Simulation summary

Task: estimate the r²SCAN+rVV10 result for LaHCl2 (P63/mmc).
Answer: monolayer thickness between outermost atomic centers 3.56 Å, lattice strain on going from bulk to free-standing monolayer 0.0 %, bulk layer spacing d 6.42 Å and shortest interlayer contact distance d_min 3.69 Å

Task: estimate the r²SCAN+rVV10 result for gold monobromide (AuBr) (P4₂/ncm).
Answer: monolayer thickness between outermost atomic centers 4.05 Å, bulk layer spacing d 6.30 Å and shortest interlayer contact distance d_min 3.74 Å

Q: What does r²SCAN+rVV10 give for tin(II) selenide (SnSe) (Cmcm)?
A: The monolayer thickness between outermost atomic centers is 2.85 Å, the bulk layer spacing d is 5.89 Å and the shortest interlayer contact distance d_min is 3.63 Å.

Q: What does r²SCAN+rVV10 give for MnTi3S8 (R-3m)?
A: The monolayer thickness between outermost atomic centers is 2.82 Å, the lattice strain on going from bulk to free-standing monolayer is 0.0 %, the bulk layer spacing d is 5.91 Å and the shortest interlayer contact distance d_min is 3.65 Å.

Q: What does r²SCAN+rVV10 give for WTe3 (P21/c)?
A: The monolayer thickness between outermost atomic centers is 4.22 Å, the bulk layer spacing d is 7.29 Å and the shortest interlayer contact distance d_min is 3.85 Å.

Task: estimate the r²SCAN+rVV10 result for C₂H₂AgClN₂S₂ (P2₁2₁2₁).
Answer: monolayer thickness between outermost atomic centers 8.42 Å, bulk layer spacing d 9.25 Å and shortest interlayer contact distance d_min 2.61 Å

Task: estimate the r²SCAN+rVV10 result for Ba₆Au₂Al (Fmmm).
Answer: monolayer thickness between outermost atomic centers 3.92 Å, bulk layer spacing d 7.61 Å and shortest interlayer contact distance d_min 4.68 Å